First-principles data

K2PbThS4 (space group P2/m) | r2SCAN+rVV10 shifted to the HSE06 gap | refractive index at 589 nm (perpendicular to the ab plane) 2.32 | refractive index at 589 nm (along b) 2.53 | refractive index at 589 nm (along a) 2.59
Sb₃AsS₆ (space group Pmc2₁, #26), temperature: 300, carriers: electrons, doping: 19 | strained cells' stresses (r2SCAN+rVV10) | longitudinal modulus, as AMSET was given it 50 GPa
Ti₂Ni₄ZnAl (space group P3̄m1, #164), uniaxial strain ε = -3.6% along [11̄00] | HISS | volume 12.7 Å³/atom
CaCl₂·2H₂O (space group Pbcn, #60), electrons in the conduction band | HSE06 with spin–orbit coupling | Seebeck coefficient at 300 K (doping 1e+18 per cm³) -391 μV/K | Seebeck coefficient at 300 K (doping 1e+19 per cm³) -202 μV/K | Seebeck coefficient at 300 K (doping 1e+20 per cm³) -62 μV/K
Hf₅In (space group P6̄2m, #189) | DFT-r2SCAN (remark: metallic, and in good metals electrons carry most of the heat) | electronic thermal conductivity by Wiedemann Franz at 300 K (PBEsol) 8.5 W/(m K) | bulk over shear modulus 1.76 | longitudinal sound speed 3.93 km/s | transverse sound speed 2.24 km/s | mean sound speed 2.49 km/s | Debye temperature 264 K | minimum lattice thermal conductivity 0.59 W/(m K)
lead cobalt tungstate (space group C2/m, #12), vanadium substitutional on W, 1 out of 4 | DFT-HSE06 (remark: not the ground state) | theoretical widest gap near the Fermi level 1.596 eV | theoretical gap between filled and empty levels 0.000 eV | net spin moment of the cell 13 μB | largest spin moment on one atom 2.857 μB
Be₂Mg₃Se₂Te₃ (space group R3m, #160) | HSEsol | theoretical band gap 2.18 eV
Ba3Sr2Ca3 (space group Pmmn) | DFT-r2SCAN | formation energy -0.02 eV/atom
ZrCo4Pt (space group F-43m) | r2SCAN with spin–orbit coupling | spin magnetisation 1.00 T
MgV₂O₅ (space group Cmcm, #63) | r2SCAN+U | magnetic moment 0.00 μB/atom
CaBi₃S₆ (space group P2₁/m, #11) | r2SCAN+rVV10 | states at the Fermi level 0.33 per eV per atom
ZnSe₀.₁₈₇₅Te₀.₈₁₂₅–In₀.₁₈₇₅Ga₀.₈₁₂₅Sb heterointerface, coherently strained to (110)-oriented GaSb | HSE06 with spin–orbit coupling | hole barrier from the first layer into the second -0.918 eV | theoretical first layer's gap 1.675 eV | theoretical second layer's gap 0.452 eV
CsTiO₆Cl (space group P312, #149), +2.4% equibiaxial strain in (0001) | DFT-PBEsol (remark: without LO-TO splitting) | highest zone-center phonon 709 cm-1
TiPoO₄ (space group P2/c, #13) | r2SCANh (remark: without LO-TO splitting) | highest zone-center phonon 708 cm-1
Hf₃N₂ (space group P3̄m1, #164) | DFT-r2SCAN | formation energy -1.51 eV/atom
LaPd2Al (space group P63/mmc) | SevenNet-l3i5 (machine-learned potential) | bulk modulus 91 GPa
monoclinic lanthanum orthotantalate (space group P2₁/c, #14), Zr substitutional on La (Zr_La) | r2SCAN with HSE06 band edges (remark: further charges may be stable) | zero phonon line (electron capture at charge +2) 4.03 eV | relaxation energy (electron capture at charge +2) 1.18 eV | mean phonon energy (electron capture at charge +2) 58 meV | emission peak if radiative (electron capture at charge +2) 2.86 eV | emission width at 300 K (electron capture at charge +2) 0.69 eV
NiPt3As8 (space group R-3) | DFT-r2SCAN | formation energy -0.51 eV/atom
BaAgBiTe₃ (space group P2₁/m, #11), hole-type charge carriers | HSE06 with spin–orbit coupling | Seebeck coefficient at 900 K (doping 1e+18 per cm³) -177 μV/K | Seebeck coefficient at 900 K (doping 1e+19 per cm³) 104 μV/K | Seebeck coefficient at 900 K (doping 1e+20 per cm³) 246 μV/K | Seebeck coefficient at 900 K (doping 1e+21 per cm³) 63 μV/K
RuMo₂Te₄ (space group P1, #1) | r2SCAN+rVV10 | energy above hull 34 meV/atom | cohesive energy 4.43 eV/atom | density 7.55 g/cm³ | formation energy with spin-orbit coupling -0.316 eV/atom
InP(110) (F4̄3m) deposited on AgGaSe₂(101) (I4̄2d) | r2SCAN+rVV10 with HSE06 band edges | valence offset (film less substrate) 0.0215 eV | conduction offset (film less substrate) 0.0148 eV
YZr2Ga9 (space group P4/mmm) | DFT-r2SCAN | electrons per atom (filled shells, Y 4d) 2.5 | band centre from the Fermi level (filled shells, Y 4d) -2.98 eV | electrons per atom (filled shells, Zr 4d) 3.3 | band centre from the Fermi level (filled shells, Zr 4d) -2.85 eV | electrons per atom (filled shells, Ga 4s) 1.1 | band centre from the Fermi level (filled shells, Ga 4s) -6.57 eV
Sc₂ZrInN (space group P4/mmm, #123) | DFT-r2SCAN | shear modulus 86.3 GPa | Young's modulus 211 GPa | Poisson ratio 0.22 | density 5.77 g/cm³ | hydrostatic bulk modulus 125 GPa | universal anisotropy index 0.03
Fe₂Ni₆Ir (space group C2/m, #12) | DFT-r2SCAN | field gradient Vzz (Fe) 1.46 ×10²¹ V/m² | field gradient's asymmetry (Fe) 0.45
Rb2PuBr4 (space group C2/m) | DFT-HSE06 | theoretical band gap 0.89 eV
AgMg₂WO₆ (space group P1, #1) | r2SCAN and HSE06 (remark: signs depend on the cell's orientation) | piezoelectric stress coefficient (e11) 0.20 C/m² | piezoelectric stress coefficient (e12) 0.36 C/m² | piezoelectric stress coefficient (e13) 0.23 C/m² | piezoelectric stress coefficient (e14) -0.73 C/m² | piezoelectric stress coefficient (e15) -0.11 C/m² | piezoelectric stress coefficient (e16) 0.09 C/m²
In₂AlCrO₆ (space group R3, #146) | r2SCAN+U | Curie Weiss temperature 0.24 K
Ca₂GaIrO₆ (space group P2₁/c, #14) | DFT-r2SCAN | formation energy -2.16 eV/atom
Fe2TiO5 (space group C2/c), at 300 K | r2SCAN+U | cubic forces at classical thermal displacements percent of harmonic 15 | four phonon percent of heat carrying phonons scattering 11 | tunnelling percent of conductivity 15
Y4InSe3 (space group I4/mmm), (100) surface, 5.8 Å film | DFT-PBEsol | work function 3.48 eV
CsTiF₄ (space group P4/nmm, #129), temp. 300 K | r2SCAN+U | lattice thermal conductivity 1.3 W/(m K) | isotopically pure lattice thermal conductivity 1.3 W/(m K) | lattice thermal conductivity in 100 nm grains 1.2 W/(m K) | lattice thermal diffusivity 0.62 mm²/s | isochoric heat capacity 2.09 MJ/(m³ K) | heat capacity weighted anharmonic linewidth percent of frequency 7.4
BaCu2In3 (space group P6/mmm) | DFT-r2SCAN | states at the Fermi level 0.35 per eV per atom